Pb₃SiO₈ (Immm) by r2SCAN => unit cell volume (Z = 2) 297.8 Å³, volume per atom 12.41 Å³
Hf2ZrNb2S10 (Cm) by r2SCAN+D3(BJ) => unit cell volume (30 atoms) 632.2 Å³, volume per atom 21.07 Å³
cubic double perovskite MgSr₂TeO₆ by r2SCAN => unit cell volume (Z = 4) 497.2 Å³
Ca₂CdP₂ (Cmc2₁) by PBE => volume of the conventional unit cell (20 atoms) 479.8 Å³
iodine (I) (C2/m) by r2SCAN+D3 => unit cell volume (38 atoms) 1604 Å³
Sc₅Ni₂Bi (I4/mcm) by r2SCAN => volume of the unit cell 662.4 Å³, number of atoms in the cell 32
AlNbO4 (P2/c) by MACE-MPA-0+D3(BJ) (machine-learned potential) => unit cell volume 123.3 Å³, number of atoms in the cell 12, volume per atom 10.28 Å³
NaLiNb₂O₆ (R3) by PET-MAD-S 1.6 (machine-learned potential) => unit cell volume (hexagonal axes) 341.9 Å³, number of atoms in the cell 30
rock-salt TaC (Fm-3m) by revPBE+D3 => unit-cell volume 87.04 Å³, number of formula units Z 4
NbGa (Cmcm) by r2SCAN+rVV10 => volume of the conventional unit cell (Z = 4) 130.7 Å³
ZrVAl (P4mm) by r2SCAN => unit-cell volume (Z = 2) 104.2 Å³, volume per atom 17.37 Å³
HgZnBe₂Te₄ (P4̄m2) by r2SCAN+rVV10 => volume of the conventional unit cell 213.5 Å³, number of formula units Z 1
VMoWReSe₈ (Pmm2) by rVV10 => volume of the unit cell (12 atoms) 252.6 Å³, volume per atom 21.05 Å³
Sc3AlN (Cmmm) by PBEsol => unit cell volume 337.6 Å³, number of atoms in the cell 20, volume per atom 16.88 Å³
FeRh3 (Cmmm) by r2SCAN => unit cell volume (Z = 2) 107.7 Å³
ZrFeZn₂ (Cmcm) by r2SCAN => cell volume (Z = 4) 251.7 Å³